| crystal | symmetry | method | remark | result |
|---|---|---|---|---|
| PbHfO3 | Amm2 | DFT-PBEsol | - | cell volume V 142.5 Å³; number of formula units Z 2 |
| CaBiO3 | P2_1/c | DFT-r2SCAN | - | cell volume V 287.4 Å³; number of formula units Z 4 |
| W3MoN4 | P-6m2 | AM05 | - | cell volume V 80.00 Å³; number of formula units Z 1 |
| H8P2ClF | F-43m | DFT-PBEsol | - | cell volume V (Z = 4) 503.3 Å³ |
| Ga3PSe3 | Pmn2_1 | DFT-r2SCAN | - | cell volume V 332.2 Å³; number of atoms in the cell 14 |
| FeCoSb4 | P2/m | DFT-r2SCAN | - | cell volume V (6 atoms) 122.0 Å³; volume per atom 20.34 Å³ |
| HgGaAsS | R3m | BEEF-vdW | - | cell volume V (hexagonal axes) 309.1 Å³; number of atoms in the cell 12 |
| MgCuZn2 | P6_3/mmc | PET-MAD-S 1.6 (machine-learned potential) | - | cell volume V 122.6 Å³; number of formula units Z 2 |
| rock-salt ScBi | Fm-3m | DFT-PBEsol | - | cell volume V 209.6 Å³; number of formula units Z 4 |
| Cu3NiAl4 | P4/mmm | MS-B86bl | - | cell volume V (8 atoms) 101.6 Å³; volume per atom 12.70 Å³ |
| Ra2Sb2Te3 | R-3m | rev-vdW-DF2 | - | cell volume V (hexagonal axes, Z = 3) 954.9 Å³ |
| FeCo3Ni4 | Immm | MACE-MPA-0 (machine-learned potential) | - | cell volume V (16 atoms) 177.0 Å³ |
| Ti5Au | P4/mmm | DFT-PBEsol | - | cell volume V 99.50 Å³; number of formula units Z 1 |
| Ga2NAs | P-4m2 | DFT-r2SCAN | - | cell volume V 65.99 Å³; number of formula units Z 1; volume per atom 16.50 Å³ |
| YSc2N3 | Immm | rev-vdW-DF2 | - | cell volume V (Z = 2) 150.1 Å³ |
| OsC2 | Pmmn | DFT-r2SCAN | doubtful | cell volume V 67.48 Å³; number of formula units Z 2 |
| BiSeO | I4/mmm | MACE-MPA-0 (machine-learned potential) | - | cell volume V 254.1 Å³; number of atoms in the cell 12 |
| Ti6Ga2O | Fm-3m | DFT-r2SCAN | - | cell volume V 530.3 Å³; number of atoms in the cell 36; volume per atom 14.73 Å³ |
| Sr15PdSn8O32 | Pm | DFT-r2SCAN | - | cell volume V 833.3 Å³; number of formula units Z 1; volume per atom 14.88 Å³ |
| AgIn2 | C2/m | PET-MAD-S 1.6 (machine-learned potential) | doubtful | cell volume V (Z = 2) 135.2 Å³ |
| Y4Pd4InBi | P4/m | DFT-PBE | - | cell volume V (10 atoms) 227.7 Å³; volume per atom 22.77 Å³ |
| Lu2InN3 | P-3m1 | DFT-r2SCAN | - | cell volume V 78.54 Å³; number of atoms in the cell 6 |
| rutile VO2 | - | PET-OMat-S (machine-learned potential) | doubtful: it relaxed to a cell whose proportions differ from the given one's by over 8% | cell volume V 61.83 Å³; number of atoms in the cell 6; volume per atom 10.31 Å³ |
| Ti(HPO3)2 | P-3 | r2SCAN+rVV10 | - | cell volume V 125.0 Å³; number of atoms in the cell 11 |